DFT results

## CrMnAsF (Pmmn, orthorhombic)
PET-OMat, harmonic, at constant volume, on a structure that the potential relaxed and DFT didn't results
MLIP harmonic C$_V$(298 K): 94.0 J/(mol K)

## Hf$_2$TiZn intermetallic (P4/mmm, tetragonal)
r²SCAN results
energy above hull (E$_{hull}$): 50 meV atom⁻¹
cohesion energy: 4.82 eV atom⁻¹
DOS at the Fermi level: 0.86 per eV per atom
band value of the electronic specific heat coefficient: 8.08 mJ/(mol K²)
density: 10.24 g/cm3
formation energy per atom including spin-orbit coupling: -0.109 eV atom⁻¹

## Pd$_5$Pt$_5$Cu$_2$ intermetallic (C2/m, monoclinic)
r²SCAN results
energy above hull (E$_{hull}$): 22 meV atom⁻¹
cohesion energy: 4.79 eV atom⁻¹
DOS at the Fermi level: 1.27 per eV per atom
band value of the electronic specific heat coefficient: 36.0 mJ/(mol K²)
density: 15.56 g/cm3
formation energy per atom including spin-orbit coupling: -0.072 eV atom⁻¹

## popovite (Cu$_5$O$_2$(AsO$_4$)$_2$), element: Cu
harmonic phonons (r2SCAN+U, with PBEsol+U's Born charges) results
ω$_{upper}$/ω$_{lower}$ of the lowest-lying phonon gap (r2SCAN+U, 1 if none): 1.03
phonon zero-point energy E$_{ZP}$ from r2SCAN with a Hubbard U correction: 68.6 meV atom⁻¹
lattice vibrational entropy at 298 K from r²SCAN+U harmonic phonons: 350 J/(mol K)
harmonic isochoric heat capacity at 298 K from r2SCAN with a Hubbard U correction: 318 J/(mol K)
average vibrational frequency of Cu atoms (r2SCAN+U): 195 cm⁻¹
average Cu force constant from r2SCAN with a Hubbard U correction: 202 N/m

## VCo$_3$Pd$_2$ intermetallic (C2/m, monoclinic)
PBEsol+DMFT results
γ: 42.822 mJ/(mol K²)

## Pd3B (Imm2)
r²SCAN results
energy above hull (E$_{hull}$): 43 meV atom⁻¹
cohesion energy: 4.85 eV atom⁻¹
DOS at the Fermi level: 0.30 per eV per atom
band value of the electronic specific heat coefficient: 2.88 mJ/(mol K²)
density: 10.46 g/cm3
experimental value: Pd3B (Pnma): density = 10.925 g/cm³ (X-ray)

## Pt$_4$NiCu$_5$ intermetallic (P4/mmm, tetragonal), +1% biaxial strain in the (001) plane
PBEsol+DMFT results
γ: 27.78 mJ/(mol K²)

## Ca3Ag2Sn3 (Cmcm)
r²SCAN results
energy above hull (E$_{hull}$): 29 meV atom⁻¹
cohesion energy: 3.30 eV atom⁻¹
DOS at the Fermi level: 0.38 per eV per atom
band value of the electronic specific heat coefficient: 7.12 mJ/(mol K²)
density: 5.49 g/cm3
formation energy per atom including spin-orbit coupling: -0.585 eV atom⁻¹

## La$_3$Mg$_3$Pt$_2$In intermetallic (P$\bar{6}$2m, hexagonal)
r²SCAN results
energy above hull (E$_{hull}$): 52 meV atom⁻¹
cohesion energy: 4.18 eV atom⁻¹
DOS at the Fermi level: 0.54 per eV per atom
band value of the electronic specific heat coefficient: 11.52 mJ/(mol K²)
density: 7.40 g/cm3
formation energy per atom including spin-orbit coupling: -0.759 eV atom⁻¹

## CaLaFeTiO6 (Pc)
r2SCAN+U results
molar heat capacity at constant volume at 50 K: 26 J/(mol K)
molar heat capacity at constant volume at 100 K: 82 J/(mol K)
molar heat capacity at constant volume at 200 K: 161 J/(mol K)
molar heat capacity at constant volume at 298 K: 199 J/(mol K)
molar heat capacity at constant volume at 600 K: 234 J/(mol K)
molar heat capacity at constant volume at 1000 K: 244 J/(mol K)

## MnPd11 (Immm)
r²SCAN results
energy above hull (E$_{hull}$): 0.0 meV atom⁻¹
cohesion energy: 4.16 eV atom⁻¹
DOS at the Fermi level: 1.02 per eV per atom
band value of the electronic specific heat coefficient: 28.8 mJ/(mol K²)
density: 11.36 g/cm3

## hafnium titanium silicide (HfTiSi) (P4/nmm, tetragonal)
PBEsol+DMFT results
γ: 5.235 mJ/(mol K²)

## vanadium monoselenide (VSe) (P$\bar{6}$m2, hexagonal)
r²SCAN results
lowest optical phonon frequency at Γ (imaginary shown as negative): 294.2 cm⁻¹
coefficient of linear expansion at 300 K averaged over the three principal axes: 10.13 ×10⁻⁶ K⁻¹
CTE perpendicular to c at 300 K: 9.989 ×10⁻⁶ K⁻¹
CTE ∥ c at 300 K: 10.43 ×10⁻⁶ K⁻¹
mode-averaged Grüneisen parameter at T = 300 K: 1.727
isobaric heat capacity at 300 K: 47.32 J/(mol K)

## La$_8$PtSe$_4$S$_3$ (R$\bar{3}$m, rhombohedral)
r2SCAN+rVV10 results
energy above hull (E$_{hull}$): 10 meV atom⁻¹
cohesion energy: 5.96 eV atom⁻¹
DOS at the Fermi level: 0.52 per eV per atom
band value of the electronic specific heat coefficient: 19.7 mJ/(mol K²)
density: 6.58 g/cm3
formation energy per atom including spin-orbit coupling: -2.205 eV atom⁻¹

## Fe$_3$Ir intermetallic (Pmmn, orthorhombic)
r²SCAN results
energy above hull (E$_{hull}$): 159 meV atom⁻¹
cohesion energy: 5.28 eV atom⁻¹
DOS at the Fermi level: 0.69 per eV per atom
band value of the electronic specific heat coefficient: 6.52 mJ/(mol K²)
density: 11.92 g/cm3
formation energy per atom including spin-orbit coupling: -0.005 eV atom⁻¹

## bismuth indium sulfide (BiIn$_3$S$_6$) (P2$_1$/m, monoclinic)
r2SCAN+rVV10 results
S$_{vib}$ at 50 K: 54 J/(mol K)
S$_{vib}$ at 100 K: 130 J/(mol K)
S$_{vib}$ at 200 K: 257 J/(mol K)
S$_{vib}$ at 298 K: 346 J/(mol K)
S$_{vib}$ at 600 K: 513 J/(mol K)
S$_{vib}$ at 1000 K: 639 J/(mol K)

## Mg3Y3RhAgZn (P-6)
PBEsol+DMFT results
γ: 18.117 mJ/(mol K²)

## SrRuAsF (P4/nmm, tetragonal)
r²SCAN results
energy above hull (E$_{hull}$): 0.0 meV atom⁻¹
cohesion energy: 5.07 eV atom⁻¹
DOS at the Fermi level: 0.20 per eV per atom
band value of the electronic specific heat coefficient: 1.88 mJ/(mol K²)
density: 6.40 g/cm3

## YRh$_2$Ga intermetallic (Fm$\bar{3}$m, cubic)
r²SCAN results
energy above hull (E$_{hull}$): 59 meV atom⁻¹
cohesion energy: 5.29 eV atom⁻¹
DOS at the Fermi level: 0.16 per eV per atom
band value of the electronic specific heat coefficient: 1.48 mJ/(mol K²)
density: 9.19 g/cm3

## Rb$_3$NaMg$_2$Pb$_2$ intermetallic (Pm, monoclinic)
r²SCAN results
energy above hull (E$_{hull}$): 39 meV atom⁻¹
cohesion energy: 1.74 eV atom⁻¹
DOS at the Fermi level: 0.011 per eV per atom
band value of the electronic specific heat coefficient: 0.16 mJ/(mol K²)
density: 3.68 g/cm3
formation energy per atom including spin-orbit coupling: -0.214 eV atom⁻¹

## CdI2-type vanadium ditelluride (VTe2), +6.75% shear strain between [1-100] and [11-20]
PBEsol+DMFT results
γ: 19.932 mJ/(mol K²)

## TiAl (P63/mmc)
PET-OMAD-S (machine-learned potential) results
S at 298.15 K: 54.10 J/(mol K)
experimental value: TiAl (P4/mmm): standard entropy = 52.3 J/(mol K) (298 K)

## Sr$_5$Al$_9$ intermetallic (R$\bar{3}$m, rhombohedral)
r²SCAN results
energy above hull (E$_{hull}$): 0.0 meV atom⁻¹
cohesion energy: 3.25 eV atom⁻¹
DOS at the Fermi level: 0.41 per eV per atom
band value of the electronic specific heat coefficient: 13.7 mJ/(mol K²)
density: 3.20 g/cm3

## rock-salt scandium phosphide (ScP) (Fm$\bar{3}$m, cubic)
GGA-PBEsol results
coefficient of linear expansion at 300 K averaged over the three principal axes: 9.533 ×10⁻⁶ K⁻¹
mode-averaged Grüneisen parameter at T = 300 K: 1.474
isobaric heat capacity at 300 K: 44.70 J/(mol K)
S at 298.15 K: 45.64 J/(mol K)